DFT results

| Formula | Space group | Method | Result |
|---|---|---|---|
| intermetallic AlSn | P3m1 | LDA | volume of the unit cell 85.84 Å³; number of atoms in the cell 4; volume per atom 21.46 Å³ |
| Mo | Fd-3m | rSCAN | volume of the unit cell (24 atoms) 388.4 Å³ |
| KScTe2 (potassium scandium telluride) | I4/mcm | r²SCAN | volume of the unit cell 573.3 Å³; number of atoms in the cell 16; volume per atom 35.83 Å³ |
| wurtzite gallium monoarsenide | - | SevenNet-0 (machine-learned potential) | volume of the unit cell (Z = 2) 95.22 Å³ |
| Re2Mn3Si (rhenium manganese silicide) | P6_3/mmc | r²SCAN | volume of the unit cell (12 atoms) 149.0 Å³ |
| LiCaN | Pnma | PET-OMAD-S+D3(BJ) (machine-learned potential) | volume of the unit cell (Z = 4) 159.8 Å³ |
| intermetallic Fe7Co3PdNi3 | P4mm | PET-OMat-S (machine-learned potential) | volume of the unit cell 164.3 Å³; number of formula units Z 1 |
| GaBP2 | Ima2 | PET-MAD-S 1.6 (machine-learned potential) | volume of the unit cell 502.7 Å³; number of atoms in the cell 32 |
| intermetallic PtNiCu2Al4 | Pmmm | PBE | volume of the unit cell (Z = 1) 107.5 Å³; volume per atom 13.44 Å³ |
| cubic nickelous oxide | - | r²SCAN0 | volume of the unit cell 71.92 Å³; number of atoms in the cell 8 |
| MoCrB4 (molybdenum chromium boride) | R-3m | r²SCAN | volume of the unit cell (hexagonal axes, Z = 6) 306.4 Å³; volume per atom 8.510 Å³ |
| intermetallic W3Cu2Al3 | P3m1 | r²SCAN | volume of the unit cell 124.3 Å³; number of atoms in the cell 8 |